[DFT-PBE] Rb₂SnBrCl₅ (I4mm): conventional cell volume = 587.8 Å³, number of atoms in the cell = 18
[PBE+U] Na2H2OS (Pm): unit cell volume (Z = 1) = 89.93 Å³
[DFT-PBE] rock-salt InN (Fm-3m): conventional cell volume = 103.8 Å³, number of atoms in the cell = 8
[revTPSS] antifluorite Rb₂O: volume of the unit cell (12 atoms) = 312.6 Å³, volume per atom = 26.05 Å³
[DFT-r2SCAN] BaCu2Se2 (P-3m1): cell volume (Z = 1) = 113.5 Å³
[LDA+U] SrPbHfTiO6 (Pmmm): cell volume V = 126.0 Å³, number of atoms in the cell = 10
[BEEF-vdW] Hg₃ZnSeTe₃ (Pm): unit cell volume = 276.5 Å³, number of formula units Z = 1
[DFT-PBEsol] YRe2SiC (Cmcm): volume of the conventional unit cell (Z = 4) = 306.6 Å³
[DFT-PBEsol] LaTi₂Ir₃ (P4/mmm): cell volume = 100.4 Å³, number of formula units Z = 1, volume per atom = 16.74 Å³
[r²SCAN+rVV10] K₃La₂CeS₆ (C2/m): unit cell volume = 682.3 Å³, number of atoms in the cell = 24
[DFT-PBE] I (Pm3̄m): cell volume (1 atom) = 41.47 Å³, volume per atom = 41.47 Å³
[PET-OMat-S (machine-learned potential)] AuCu₂AsSe₂S₂ (Cmm2): unit cell volume = 348.1 Å³, number of formula units Z = 2, volume per atom = 21.76 Å³
[DFT-PBEsol] MgY2Cu (Cmmm): conventional cell volume = 188.6 Å³, number of atoms in the cell = 8
[DFT-r2SCAN] Pd₄PbSb₃ (Imm2): volume of the unit cell (16 atoms) = 335.4 Å³, volume per atom = 20.96 Å³
[PET-OMat-S (machine-learned potential)] In₂Sc₃Al₃N₈ (Pm): cell volume = 212.2 Å³, number of formula units Z = 1
[DFT-PBE] CsPd2P2 (I4/mmm): unit cell volume (10 atoms) = 249.0 Å³, volume per atom = 24.90 Å³
[DFT-r2SCAN] PdTl2Cl6 (Fm-3m): volume of the conventional unit cell (Z = 4) = 946.0 Å³
[SevenNet-0 (machine-learned potential)] Ta₂Ru₄NiRh (P4/mmm): cell volume = 116.2 Å³, number of formula units Z = 1
[DFT-r2SCAN] SiSn (Pmma): conventional cell volume = 107.8 Å³, number of formula units Z = 2
[BEEF-vdW] AgCuZn₂ (I4̄m2): conventional cell volume = 121.5 Å³, number of atoms in the cell = 8, volume per atom = 15.19 Å³
[r²SCAN+rVV10] Li₂PtH₄ (P4/mmm): unit-cell volume (Z = 1) = 63.91 Å³
[DFT-PBEsol] Nb₃Mo₂CrN₆ (C2/m) (remark: not the ground state; doubtful): volume of the unit cell (24 atoms) = 237.7 Å³, volume per atom = 9.904 Å³
[r²SCAN+rVV10] Fr₂AuI₇ (I4/mmm): unit cell volume = 922.8 Å³, number of atoms in the cell = 20
[rev-vdW-DF2] 3R-NbS₂: volume of the unit cell (hexagonal axes, Z = 3) = 174.9 Å³